DFT results

lithium tin bromide (Li2SnBr6) (P-31m) by MACE-MPA-0+D3(BJ) (machine-learned potential) => unit cell volume 241.3 Å³, number of atoms in the cell 9
ordered LiMg0.5Hg0.5N (R3m) by PET-OMat-S (machine-learned potential) => unit cell volume (hexagonal axes, 18 atoms) 217.3 Å³
Li2BaAsH (Cmcm) by r²SCAN => unit cell volume 375.8 Å³, number of atoms in the cell 20
lithium silver fluoride (Li2AgF3) (C2/m) by WC => unit cell volume 256.1 Å³, number of formula units Z 4, volume per atom 10.67 Å³
cesium thallium potassium iodide (CsTlK2I4) (P2/m) by PBEsol => unit cell volume (Z = 1) 364.3 Å³
lanthanum scandium bismuth oxide (LaSc2BiO6) (R3) by MACE-MPA-0+D3(BJ) (machine-learned potential) => unit cell volume (hexagonal axes) 411.5 Å³, number of formula units Z 3, volume per atom 13.72 Å³
In4N3Sb (P3m1) by r2SCAN+D3(BJ) => unit cell volume (8 atoms) 157.2 Å³, volume per atom 19.65 Å³
hafnium titanium carbide (Hf2TiC3) (I4/mmm) by PBEsol => unit cell volume 139.1 Å³, number of formula units Z 2
Ti3Sn (Pm-3m) by BEEF-vdW => unit cell volume 72.32 Å³, number of atoms in the cell 4
TaNi7As2 (I4/mmm) by r²SCAN => unit cell volume 255.9 Å³, number of atoms in the cell 20
K6OI2Cl2 (C2/m) by r2SCAN+rVV10 => unit cell volume 789.1 Å³, number of atoms in the cell 22, volume per atom 35.87 Å³
barium zirconium titanium oxide (Ba2ZrTiO6) (P4mm) by rigid-ion Morse (force field) => unit cell volume 138.5 Å³, number of formula units Z 1